Calculated properties

Crystal  Space group  Method  Result  experiment
Hg2Zn3SSe4  R3m  DFT (r2SCAN)  lattice constant a 4.100 angstrom; unit-cell edge length c 50.75 angstrom; calculated density 6.373 g cm⁻³; average nearest-neighbor distance 2.474 angstrom; minimum distance from S to its nearest neighbors 2.316 angstrom; maximum first-shell bond length around sulfur 2.551 angstrom  -
W2N  P6_3/mmc  DFT (r2SCAN)  lattice constant a 2.851 angstrom; unit-cell edge length c 10.32 angstrom; calculated density 17.44 g cm⁻³; average nearest-neighbor distance 2.179 angstrom; minimum distance from N to its nearest neighbors 2.179 angstrom; maximum first-shell bond length around nitrogen 2.179 angstrom  W2N (cubic, Fm-3m): density = 17.7 g/cm³